Simulation summary

According to HSE06+SOC, electrons in CuScHfS4 (Imma) has a Seebeck coefficient at 900 K and a carrier concentration of 1e+18 cm⁻³ of -464 μV K⁻¹, a Seebeck coefficient at 900 K and a carrier concentration of 1e+19 cm⁻³ of -305 μV K⁻¹ and a Seebeck coefficient at 900 K and a carrier concentration of 1e+20 cm⁻³ of -146 μV K⁻¹.

At the RPA@r2SCAN level, CaSnSe2 (R-3m) shows a formation energy of -1.30 eV atom⁻¹.